Calculated properties

At the r2SCAN meta-GGA level, LaAlN$_{2}$ (lanthanum aluminum nitride) (P3$_{1}$21, trigonal) shows a volume of the conventional unit cell (12 atoms) of 175.4 Å³ and a volume per atom of 14.62 Å³.
At the HSE06+D3 level, BNH2 (Amm2) shows a unit-cell volume (8 atoms) of 72.56 Å³.
According to DFT (PBEsol), ScInZnSe$_{3}$ (scandium indium zinc selenide) (P2$_{1}$/m, monoclinic) has a unit-cell volume (Z = 2) of 292.3 Å³.
At the r2SCAN+rVV10 level, LiMg$_{6}$InTe$_{8}$ (lithium magnesium indium telluride) (Imm2, orthorhombic) shows a conventional cell volume (Z = 2) of 1061 Å³.